Formula  Space group  Functional  Remark  Result
trigonal BaSrAg2As2  P-3m1, No. 164  r2SCAN+SOC  The undoped crystal's own electrons and holes change the coefficient by 10 μV/K or more up to 10¹⁸ per cm³ at 600 K and up to 10¹⁹ at 900 K, and the second set's often at heavier doping and lower temperature too. Those values hang on the gap, and on giving electrons and holes the same relaxation time. r2SCAN usually makes a gap too narrow. HSE06 gives these bands a gap of 0.52 eV  300 K thermoelectric power (TEP) without doping -183 μV K⁻¹; 600 K thermoelectric power (TEP) without doping 62 μV K⁻¹; 900 K thermoelectric power (TEP) without doping 78 μV K⁻¹
tetragonal K2PaSbO6  P4/mmm, No. 123  r2SCAN  -  energy above the convex hull 49 meV/atom; atomization energy per atom 5.32 eV/atom; crystal density 6.03 g cm⁻³; formation energy with SOC -2.565 eV/atom
monoclinic K2MgNp2S6  C2/m, No. 12  r2SCAN+rVV10  -  absolute value of the nuclear quadrupole coupling constant of magnesium 2.38 MHz; max. NQR freq. (Mg) 0.696 MHz
ScTi2Co3  P4/mmm  r2SCAN+rVV10  -  total magnetic moment per atom 0.34 Bohr magnetons per atom
Mg4Pt2Ga3  C2/m  r2SCAN  -  DOS at the Fermi level (SOC included) 0.25 per eV per atom
C8H8Cl2N4  P-1  r2SCAN+rVV10  -  carbon 2p occupation number per atom 2.6; centre of gravity of the occupied C 2p states with respect to the top of the valence band -4.96 eV; hydrogen 1s occupation number per atom 0.7; centre of gravity of the occupied H 1s states with respect to the top of the valence band -5.08 eV; nitrogen 2p occupation number per atom 3.6; centre of gravity of the occupied N 2p states with respect to the top of the valence band -4.11 eV
orthorhombic CsPuRuO6  Imma, No. 74  r2SCAN+U  -  calculated energy gap 0.27 eV
monoclinic Ti6Ir5Zn  C2/m, No. 12  r2SCAN  -  real part of the relative permittivity at 633 nm 5.4; imaginary part of the dielectric function at 633 nm 28